Simulation summary

Sc8Ge3PS4 in R-3m by DFT (r2SCAN) -> average Sc Bader charge 1.65 e, average Ge Bader charge -1.81 e, average P Bader charge -1.82 e, average S Bader charge -1.49 e
Y₄Ag₂GaAl in R-3m by DFT (r2SCAN) -> average Y Bader charge 1.55 e, average Ag Bader charge -1.41 e, average Ga Bader charge -1.88 e, average Al Bader charge -1.49 e
WCrCo2 in P4/mmm by DFT (r2SCAN) -> average W Bader charge 0.40 e, average Cr Bader charge 0.60 e, average Co Bader charge -0.50 e
C15H12Cl2N2O2 in P-1 by r2SCAN+rVV10 -> average C Bader charge 0.22 e, average H Bader charge 0.11 e, average O Bader charge -1.20 e, average N Bader charge -0.81 e, average Cl Bader charge -0.25 e
CaPdGa6 in P4/mmm by DFT (r2SCAN) -> average Ca Bader charge 1.40 e, average Pd Bader charge -0.94 e, average Ga Bader charge -0.08 e
SrMg₅Ge₃ in Cmcm by DFT (r2SCAN) -> average Sr Bader charge 1.43 e, average Mg Bader charge 1.51 e, average Ge Bader charge -3.00 e
Ca3LaAu2 in Pmc21 by DFT (r2SCAN) -> average Ca Bader charge 1.26 e, average La Bader charge 1.02 e, average Au Bader charge -2.40 e
RhIrPt₂ in P4/nmm by DFT (r2SCAN) -> average Rh Bader charge 0.23 e, average Ir Bader charge 0.06 e, average Pt Bader charge -0.14 e
BaFeSn2F8 in P-1 by r2SCAN+U -> average Ba Bader charge 1.71 e, average Fe Bader charge 1.61 e, average Sn Bader charge 1.60 e, average F Bader charge -0.81 e
LaIrPtGa5 in Imm2 by DFT (r2SCAN) -> average La Bader charge 1.62 e, average Ir Bader charge -1.51 e, average Pt Bader charge -1.50 e, average Ga Bader charge 0.28 e
Ba3Mg3Ag8 in Immm by DFT (r2SCAN) -> average Ba Bader charge 1.22 e, average Mg Bader charge 1.12 e, average Ag Bader charge -0.88 e
LaAgAu in Immm by DFT (r2SCAN) -> average La Bader charge 1.58 e, average Ag Bader charge -0.55 e, average Au Bader charge -1.03 e
Sr₂PdGa₃ in Pmm2 by DFT (r2SCAN) -> average Sr Bader charge 1.39 e, average Pd Bader charge -1.11 e, average Ga Bader charge -0.56 e
Y₂FePt₄Ge₃ in P-4m2 by DFT (r2SCAN) -> average Y Bader charge 1.83 e, average Fe Bader charge 0.59 e, average Pt Bader charge -1.25 e, average Ge Bader charge 0.25 e
Bi2FeF11 in Ibam by r2SCAN+U -> average Bi Bader charge 2.64 e, average Fe Bader charge 2.17 e, average F Bader charge -0.68 e
C₃₀H₃₈O₆ in P-1 by r2SCAN+rVV10 -> average C Bader charge 0.17 e, average H Bader charge 0.06 e, average O Bader charge -1.19 e